First-principles data

C15H18N2O2S (P-1) was studied in r2SCAN+rVV10 with HSE06 band edges, where its Fermi-level limit for hole doping measured upward from the top of the valence band equals 1.41 eV and its n-type pinning energy below the conduction band minimum equals 0.96 eV.